Simulation summary

Formula, Symmetry, Functional, Result, measured
hexagonal BaNi₃S₃, P6₃/m, r2SCAN meta-GGA, E above hull 72 meV per atom; cohesive energy (E_coh) 4.48 eV per atom; DOS(E_F) 0.35 per eV per atom; band value of the electronic specific heat coefficient 5.81 mJ/(mol K²); ρ_calc 5.39 g/cm3, -
triclinic CuRuF₆, P1̄, r2SCAN meta-GGA, "constant-volume heat capacity (Cv, 50 K) 31.2 J/(mol K); constant-volume heat capacity (Cv, 100 K) 79.2 J/(mol K); constant-volume heat capacity (Cv, 200 K) 137.6 J/(mol K); constant-volume heat capacity (Cv, 298 K) 164.0 J/(mol K); constant-volume heat capacity (Cv, 600 K) 188.8 J/(mol K); constant-volume heat capacity (Cv, 1000 K) 196.0 J/(mol K)", -
hexagonal LaNi₂Ag₃, P6/mmm, r2SCAN meta-GGA, E above hull 147 meV per atom; cohesive energy (E_coh) 3.71 eV per atom; DOS(E_F) 0.34 per eV per atom; band value of the electronic specific heat coefficient 4.74 mJ/(mol K²); ρ_calc 8.87 g/cm3, -
RhSn, Pnma, r2SCAN meta-GGA, E above hull 0.0 meV per atom; cohesive energy (E_coh) 4.84 eV per atom; DOS(E_F) 0.39 per eV per atom; band value of the electronic specific heat coefficient 1.84 mJ/(mol K²); ρ_calc 9.81 g/cm3; formation energy E_f calculated with spin–orbit coupling (SOC) -0.484 eV per atom, -
MgPt2Si2, C2/m, r2SCAN meta-GGA, E above hull 43 meV per atom; cohesive energy (E_coh) 5.21 eV per atom; DOS(E_F) 0.26 per eV per atom; band value of the electronic specific heat coefficient 3.05 mJ/(mol K²); ρ_calc 9.49 g/cm3; formation energy E_f calculated with spin–orbit coupling (SOC) -0.708 eV per atom, -
beta-Ga₂O₃, -, "r2SCAN, quasi-harmonic to first order, at constant pressure, with the electrons' part, if any", C_p(300 K) from r2SCAN 92.5 J/(mol K), heat capacity = 91.8 J/(mol K) (298 K)
monoclinic Cd₃V₂O₈, C2/m, "r2SCAN+U, harmonic, at constant volume", vibrational heat capacity C_v at 298 K from r2SCAN+U harmonic phonons 250 J/(mol K), -
monoclinic Hf₂Cr₂C₃, C2/m, r2SCAN meta-GGA, E above hull 56 meV per atom; cohesive energy (E_coh) 6.64 eV per atom; DOS(E_F) 0.35 per eV per atom; band value of the electronic specific heat coefficient 5.81 mJ/(mol K²); ρ_calc 10 g/cm3; formation energy E_f calculated with spin–orbit coupling (SOC) -0.566 eV per atom, -
hexagonal BeO, P6₃/m, PET-OMAD-S (machine-learned potential), frequency of the lowest Γ-point optical mode (negative values denote imaginary frequencies) 238.6 1/cm; isotropically averaged linear thermal expansion coefficient (TEC) at room temperature 3.876 ×10⁻⁶ K⁻¹; Grüneisen parameter at room temperature 0.712; isobaric heat capacity at room temperature 27.08 J/(mol K); entropy (298.15 K) 17.042 J/(mol K), "BeO (alpha, P63mc): standard entropy = 13.77 J/(mol K) (298.15 K); BeO (bromellite, P63mc): Grüneisen parameter = 1.27 (298 K); BeO (zincite (ZnO) type, P63mc): linear thermal expansion coefficient = 8 10⁻⁶/K (298 to 573 K); BeO (α, P63mc): heat capacity = 6.11 cal/(mol K) (298 K)"
monoclinic Bi₂NiRhO₈, P2/m, r2SCAN+U, E above hull 73 meV per atom; DOS(E_F) 0.16 per eV per atom; band value of the electronic specific heat coefficient 4.4 mJ/(mol K²); ρ_calc 8.12 g/cm3; formation energy E_f calculated with spin–orbit coupling (SOC) -0.927 eV per atom, -
orthorhombic Mn₂ZnN, Cmcm, "r2SCAN, harmonic", "entropy of lattice vibrations at 298 K at the r2SCAN level 102.4 J/(mol K); ω_max(Γ) (r2SCAN, no LO-TO splitting) 559 1/cm; r²SCAN minimum phonon frequency (negative if imaginary, otherwise set to 0) 0 1/cm; minimum optical phonon frequency at q = 0 (r2SCAN, imaginary given as negative) 58 1/cm; centre of gravity of the r²SCAN vibrational density of states 258 1/cm; ZPVE (r²SCAN) 48.0 meV per atom", -
hexagonal Ba₃ZrIr₂O₉, P6₃/mmc, r2SCAN meta-GGA, phonon entropy at 50 K 30 J/(mol K); phonon entropy at 100 K 104 J/(mol K); phonon entropy at 200 K 243 J/(mol K); phonon entropy at 298 K 354 J/(mol K); phonon entropy at 600 K 586 J/(mol K); phonon entropy at 1000 K 770 J/(mol K), -